Computed values

PBEsol, from the optical spectrum gives Li<sub>17</sub>Nb<sub>3</sub>Rh<sub>2</sub>Te<sub>8</sub> (space group No. 129) (wavelength: 633, thickness: 10) a Drude plasma frequency of 1.43 eV.

r2SCAN, from the optical spectrum gives MoSi2-type Zr<sub>2</sub>Cu a Drude plasma frequency of 3.89 eV.

PBEsol, from the optical spectrum gives BaIr<sub>2</sub>P<sub>2</sub> (space group No. 139) (wavelength: 633, thickness: 10) a Drude plasma frequency of 4.33 eV.

r2SCAN, from the optical spectrum gives NaPt3B2 (space group P6/mmm) a Drude plasma frequency of 5.60 eV.

r2SCAN, from the optical spectrum predicts that CaNiAu2 (space group Cmcm) has a Drude plasma frequency of 3.98 eV.

r2SCAN, from the optical spectrum gives Ti<sub>3</sub>Pt<sub>5</sub> (space group No. 72) a Drude plasma frequency of 2.59 eV.

r2SCAN+rVV10, from the optical spectrum gives Lu<sub>3</sub>Br<sub>8</sub> (space group No. 164) (wavelength: 633, thickness: 10) a Drude plasma frequency of 1.82 eV.

r2SCAN, from the optical spectrum predicts that V<sub>3</sub>GeC (space group No. 63) has a Drude plasma frequency of 3.10 eV.